First-principles data

formula & space group & case & functional & result \\
\hline
VBa$_2$S$_3$F$_2$ & Pnma & - & r2SCAN and HSE06 & static permittivity 10.0 \\
A15 AuV$_3$ & Pm-3n & +2% strain applied along the [110] axis & PBEsol+DMFT & largest lasting moment of a d shell in the paramagnet 0.555 μB; largest instantaneous moment of a d shell 2.003 μB; mass enhancement of the quasiparticles 1.533 \\
VFeMgO$_4$ & Imma & start: HSE06 & G0W0 from HSE06 & band gap by G0W0 from HSE06 2.46 eV; least direct gap within one spin by G0W0 from HSE06 2.52 eV; splitting of the conduction edge between the spins by G0W0 from HSE06 1.20 eV; splitting of the valence edge between the spins by G0W0 from HSE06 2.21 eV \\
CuNi$_{12}$Sb$_3$ & P4/mmm & - & DFT-r2SCAN & computed band gap 0.00 eV \\